crystal & symmetry & functional & result \\
\hline
Sc2InAl5 & Amm2 & DFT-r2SCAN & Sc 3d orbital occupancy per atom 2.1; normalized first moment of the occupied Sc 3d projected density of states about E$_{F}$ -2.03 eV; In 5s orbital occupancy per atom 1.0; normalized first moment of the occupied In 5s projected density of states about E$_{F}$ -6.39 eV; In 5p orbital occupancy per atom 2.2; normalized first moment of the occupied In 5p projected density of states about E$_{F}$ -3.91 eV \\
tetragonal SrLa$_{2}$Te$_{4}$ & I$\bar{4}$2d, #122 & r2SCAN+rVV10 & La 5d orbital occupancy per atom 1.9; La 4f orbital occupancy per atom 0.2; mean energy of the filled lanthanum 4f states measured from the valence band edge -1.14 eV; Te 5s orbital occupancy per atom 1.7; mean energy of the filled tellurium 5s states measured from the valence band edge -10.27 eV; Te 5p orbital occupancy per atom 4.7 \\
hexagonal Ba$_{4}$NiRhZn$_{2}$ & P$\bar{6}$m2, #187 & r2SCAN+rVV10 & Ba 5p orbital occupancy per atom 6.0; normalized first moment of the occupied Ba 5p projected density of states about E$_{F}$ -14.13 eV; Ni 3d orbital occupancy per atom 9.2; normalized first moment of the occupied Ni 3d projected density of states about E$_{F}$ -1.36 eV; Rh 4d orbital occupancy per atom 9.0; normalized first moment of the occupied Rh 4d projected density of states about E$_{F}$ -1.92 eV \\
hexagonal SrRh$_{3}$Si$_{2}$ & P6/mmm, #191 & DFT-r2SCAN & Rh 4d orbital occupancy per atom 8.5; normalized first moment of the occupied Rh 4d projected density of states about E$_{F}$ -2.80 eV; Si 3p orbital occupancy per atom 2.7; normalized first moment of the occupied Si 3p projected density of states about E$_{F}$ -4.01 eV \\
Sr4Nb3VO12 & Im-3m & r2SCAN+U & Nb 4d orbital occupancy per atom 2.8; normalized first moment of the occupied Nb 4d projected density of states about E$_{F}$ -6.45 eV; V 3d orbital occupancy per atom 3.3; normalized first moment of the occupied V 3d projected density of states about E$_{F}$ -2.37 eV; O 2p orbital occupancy per atom 5.0; normalized first moment of the occupied O 2p projected density of states about E$_{F}$ -5.68 eV \\
orthorhombic Zr$_{2}$Ni$_{3}$In$_{5}$ & Cmc2$_{1}$, #36 & DFT-r2SCAN & Zr 4d orbital occupancy per atom 3.1; normalized first moment of the occupied Zr 4d projected density of states about E$_{F}$ -2.02 eV; Ni 3d orbital occupancy per atom 8.9; normalized first moment of the occupied Ni 3d projected density of states about E$_{F}$ -1.87 eV; In 5s orbital occupancy per atom 1.1; normalized first moment of the occupied In 5s projected density of states about E$_{F}$ -6.12 eV \\
Sc2MgIn5 & Pbam & DFT-r2SCAN & Sc 3d orbital occupancy per atom 2.0; normalized first moment of the occupied Sc 3d projected density of states about E$_{F}$ -1.64 eV; In 5s orbital occupancy per atom 1.2; normalized first moment of the occupied In 5s projected density of states about E$_{F}$ -5.79 eV; In 5p orbital occupancy per atom 2.3; normalized first moment of the occupied In 5p projected density of states about E$_{F}$ -3.23 eV \\
orthorhombic Ba$_2$Cu$_3$O$_7$Tm & #47 & DFT-r2SCAN & O 2p orbital occupancy per atom 5.1; normalized first moment of the occupied O 2p projected density of states about E$_{F}$ -2.78 eV \\
La5N4F & Immm & DFT-r2SCAN & F 2p orbital occupancy per atom 5.4; normalized first moment of the occupied F 2p projected density of states about E$_{F}$ -8.57 eV \\
Tm9Fe10Ge10 & Immm & DFT-r2SCAN & Ge 4p orbital occupancy per atom 3.2; normalized first moment of the occupied Ge 4p projected density of states about E$_{F}$ -3.05 eV \\
cubic CaPdAgSn & F$\bar{4}$3m, #216 & DFT-r2SCAN & Pd 4d orbital occupancy per atom 9.5; normalized first moment of the occupied Pd 4d projected density of states about E$_{F}$ -2.75 eV; Ag 4d orbital occupancy per atom 9.8; normalized first moment of the occupied Ag 4d projected density of states about E$_{F}$ -5.29 eV; Sn 5s orbital occupancy per atom 1.6; normalized first moment of the occupied Sn 5s projected density of states about E$_{F}$ -7.54 eV \\
tetragonal Ba$_{2}$Pd$_{3}$ZnSb$_{4}$ & P$\bar{4}$m2, #115 & r2SCAN+rVV10 & Ba 5p orbital occupancy per atom 6.0; normalized first moment of the occupied Ba 5p projected density of states about E$_{F}$ -13.55 eV; Pd 4d orbital occupancy per atom 9.4; normalized first moment of the occupied Pd 4d projected density of states about E$_{F}$ -3.16 eV; Zn 3d orbital occupancy per atom 10; normalized first moment of the occupied Zn 3d projected density of states about E$_{F}$ -7.71 eV \\